## AlNi7As2Te2 (No. 139)
r2SCAN results
reflectivity for light of wavelength 450 nm: 57 %
reflectivity for light of wavelength 550 nm: 64 %
reflectivity for light of wavelength 633 nm: 67 %
reflectivity for light of wavelength 650 nm: 68 %

## Zr3Ti3CoAs2 (P-62m)
r2SCAN results
reflectivity for light of wavelength 450 nm: 47 %
reflectivity for light of wavelength 550 nm: 45 %
reflectivity for light of wavelength 633 nm: 53 %
reflectivity for light of wavelength 650 nm: 54 %

## Cu2Mg4La (No. 136)
r2SCAN results
reflectivity for light of wavelength 450 nm: 64 %
reflectivity for light of wavelength 550 nm: 75 %
reflectivity for light of wavelength 633 nm: 71 %
reflectivity for light of wavelength 650 nm: 70 %

## AlInSr (No. 12)
r2SCAN results
reflectivity for light of wavelength 450 nm: 60 %
reflectivity for light of wavelength 550 nm: 62 %
reflectivity for light of wavelength 633 nm: 57 %
reflectivity for light of wavelength 650 nm: 57 %

## Mo6BaTe3S3 (No. 174)
r2SCAN+rVV10 results
reflectivity for light of wavelength 450 nm: 43 %
reflectivity for light of wavelength 550 nm: 43 %
reflectivity for light of wavelength 633 nm: 41 %
reflectivity for light of wavelength 650 nm: 40 %

## Hf2TiPt9 (P4/mmm)
r2SCAN results
reflectivity for light of wavelength 450 nm: 58 %
reflectivity for light of wavelength 550 nm: 59 %
reflectivity for light of wavelength 633 nm: 60 %
reflectivity for light of wavelength 650 nm: 59 %

## Ir5RhMo2 (No. 38)
r2SCAN results
reflectivity for light of wavelength 450 nm: 64 %
reflectivity for light of wavelength 550 nm: 62 %
reflectivity for light of wavelength 633 nm: 61 %
reflectivity for light of wavelength 650 nm: 61 %

## BaCa2Ge2 (P21/m)
r2SCAN results
reflectivity for light of wavelength 450 nm: 50 %
reflectivity for light of wavelength 550 nm: 48 %
reflectivity for light of wavelength 633 nm: 44 %
reflectivity for light of wavelength 650 nm: 43 %